Simulation summary

Task: estimate the HSE06 result for HfKRbCl<sub>6</sub> (I-4).
Answer: volume of the unit cell 554.1 Å³ and number of formula units Z 2

Task: estimate the r2SCAN+rVV10 result for TlGeS<sub>2</sub> (Pnma).
Answer: volume of the unit cell (32 atoms) 811.8 Å³ and volume per atom 25.37 Å³

Q: What does r²SCAN give for tetragonal RuPtNi4Si6 (I-42m)?
A: The volume of the unit cell is 322.3 Å³ and the number of atoms in the cell is 24.

Task: estimate the PET-MAD-S 1.6 (machine-learned potential) result for ZrBa<sub>2</sub>Li<sub>2</sub>S<sub>5</sub> (C2/m).
Answer: volume of the unit cell (Z = 2) 471.5 Å³

Task: estimate the r2SCAN+U result for MnTi2O4 (Cmcm).
Answer: volume of the unit cell 292.6 Å³, number of formula units Z 4 and volume per atom 10.45 Å³

Q: What does r²SCAN give for PtNb<sub>4</sub>Ta<sub>4</sub> (I4/mmm)?
A: The volume of the unit cell (Z = 2) is 316.8 Å³.

Q: What does HSE06+D3 give for ilmenite SnTiO<sub>3</sub>?
A: The volume of the unit cell (hexagonal axes) is 438.0 Å³ and the number of formula units Z is 6.

Q: What does r²SCAN give for ordered NbTaGe<sub>0.5</sub>Si<sub>0.5</sub> (P4mm)?
A: The volume of the unit cell is 101.5 Å³, the number of atoms in the cell is 6 and the volume per atom is 16.92 Å³.